Computed values

r2SCAN+rVV10 run on Na₂PaPuSe₄ [P2/m, no. 10] finished: density of states at the Fermi level with spin-orbit coupling = 0.40 per eV per atom
r²SCAN run on Ba₃IrLaO₉Ru [P6₃mc, no. 186] finished: ΔEf = -2.38 eV/atom
r²SCAN run on Ag₂Ca₂Zn [P4/mbm, no. 127] finished: Vzz at the Zn nucleus = 3.61 ×10²¹ V/m², EFG asymmetry parameter η at the Zn site = 0.00, Zn quadrupolar coupling magnitude = 10.7 MHz, highest-frequency Zn NQR line = 3.20 MHz
LDA+SOC run on As₂Ga₃P [P3m1, no. 156], +1% axial strain in the [0001] direction finished: calculated bandgap = 0.47 eV
r²SCAN run on Ag₂ClNO₃ [Pnma, no. 62] finished: calculated density = 4.99 g/cc
r²SCAN run on Sc2ZrRh3Ge3 [Amm2] finished: interband contribution to ε2 at 3 eV = 17, interband contribution to ε2 at 5 eV = 8.8
r2SCAN+rVV10 run on C₁₈H₁₆N₂ [P2₁/c, no. 14] finished: distance to the convex hull = 154 meV per atom, cohesive energy = 5.18 eV/atom, calculated density = 1.36 g/cc
r2SCAN+U run on Cr₂Li₄O₁₀Si₃ [C2/c, no. 15] finished: calculated density = 3.02 g/cc, E_compound − E_competing phases = 67 meV per atom
r2SCAN+D3(BJ) run on F₂H₃ [P1, no. 1], at 3 GPa finished: lowest zone-center optical phonon frequency (negative if imaginary) = 59.43 1/cm
r2SCAN+rVV10 with HSE06 band edges run on Cd₂Mg₂Se₃Te [C2, no. 5], Ho_Cd center, under the most favorable growth conditions for the defect finished: formation energy with the Fermi level at midgap = 0.80 eV
r2SCAN with HSE06 band edges run on CN₂OSr₂ [R3̄m, no. 166], S_N center, under the most favorable growth conditions for the defect (remark: further charges may be stable) finished: defect formation energy at the valence band maximum (q = +1) = 1.56 eV, defect formation energy at the valence band maximum (q = 0) = 4.48 eV, defect formation energy at the valence band maximum (q = -1) = 7.18 eV
r²SCAN run on S₂Zr₉ [P2₁/c, no. 14] finished: net spin moment = 0.00 μB/atom